r²SCAN gives NaLi3Br4 (Pm-3m) a cell volume V of 179.1 Å³, a number of atoms in the cell of 8 and a volume per atom of 22.39 Å³.

PBEsol gives Hf3Pt (Pm-3n) a cell volume V of 151.3 Å³ and a number of formula units Z of 2.